{"formula": "Ga₃O₃(AsO₄)", "sg": "No. 160", "xc": "r²SCAN", "volume of the conventional unit cell (hexagonal axes, Z = 3) [Å³]": 382.8}
{"formula": "Ir₆Zn₃Al₂Ga", "sg": "No. 65", "xc": "r2SCAN+SOC", "cell volume [Å³]": 324.1, "number of atoms in the cell": 24}
{"formula": "BaTiS3", "sg": "R3m", "xc": "MACE-MPA-0 (machine-learned potential)", "cell volume (hexagonal axes) [Å³]": 343.3, "number of formula units Z": 3}
{"formula": "Cu₃As₄O₆F₆", "sg": "No. 197", "xc": "r2SCAN+U", "volume of the unit cell (Z = 2) [Å³]": 513.4, "volume per atom [Å³]": 13.51}